PBEsol gives BeCd2SeTe2 (P3m1) a hole mass (harmonic mean over directions) of 0.184 m_e, a shear modulus (Hill average) of 12.12 GPa, a Young's modulus (Hill average) of 33.42 GPa, an elastic constant C11 of 54.87 GPa and an elastic constant C12 of 39.73 GPa.
r2SCAN shifted to the HSE06 gap gives LaMnN2 (P1) a refractive index at 589 nm (at 47° from b) of 3.51, a refractive index at 589 nm (at 43° from c) of 3.53 and a refractive index at 589 nm (another way at 47° from b) of 3.75.
r2SCAN+rVV10 predicts that HgSnSe (Cmcm) has a states at the Fermi level per eV per atom of its element (Hg 5d) of 0.001, a states at the Fermi level per eV per atom of its element (Sn 5s) of 0.023, a states at the Fermi level per eV per atom of its element (Sn 5p) of 0.054 and a states at the Fermi level per eV per atom of its element (Se 4p) of 0.053.
r2SCAN gives Ba3Ta2O7 (I4/mmm) a root-mean-square Fermi velocity of 5.45 10⁵ m/s, a plasma frequency along a of 4.05 eV, a plasma frequency along b of 4.05 eV and a plasma frequency along c of 1.30 eV.
PET-OMAD-S (machine-learned potential) gives CsRbS4Y2 (P-6m2) a volume of 27 Å³ per atom.
r2SCAN gives La3Mn4Si4Y (P4mm) a magnetic moment of 0.0 μB per atom.
r2SCAN+U predicts that BaFe2O5Y (P4/mmm) has a field gradient Vzz (Ba) of 9.82 ×10²¹ V/m², a field gradient's asymmetry (Ba) of 0.00, a quadrupole coupling size (Ba) of 56.0 MHz, a highest NQR line (Ba) of 28.0 MHz, a field gradient Vzz (Y) of 0.90 ×10²¹ V/m² and a field gradient's asymmetry (Y) of 0.00.
PBEsol predicts that Cu2LaLuO4 (P-3m1) has a volume of 16 Å³ per atom.
r2SCAN predicts that AgIn4Sr5 (P4/mmm) has a resistivity times mean free path along worst axis of 21.3 ×10⁻¹⁶ Ω m².
r2SCAN predicts that Hf3Se4 (P63/m) has a mean Bader basin volume (Hf) of 14.3 Å³ and a mean Bader basin volume (Se) of 29.0 Å³.
HSE06 with spin–orbit coupling predicts that OSTh (P4/nmm) has a undoped Seebeck coefficient with scattering by density of states (900 K) of -840 μV/K.
r2SCAN predicts that a random alloy of Pd3Si0.5P0.5 (Pnma) has a mean nearest neighbour distances (Pd–Si) of 2.44 Å and a mean nearest neighbour distances (Pd–P) of 2.42 Å.
r2SCAN gives PtSO4 (P42/m) an electron density of states mass of 9.1 m_e, an effective density of conduction states at 300 K of 6.9e+20 per cm³, a distance to the next conduction band of 0.00 eV, a hole mass of 3.2 m_e, a hole density of states mass of 5.5 m_e and an effective density of valence states at 300 K of 3.2e+20 per cm³.
r2SCAN predicts that La2Ru3B5 (C2) has an elastic constant (C46) of 2.1 GPa.
r2SCAN predicts that NNb4Ni2 (Fd-3m) has a volume of 14 Å³ per atom.
r2SCAN+rVV10 predicts that Cl8H2NpTl (P-1) has an energy above hull of 30 meV/atom, a cohesive energy of 3.23 eV/atom and a density of 4.06 g/cm³.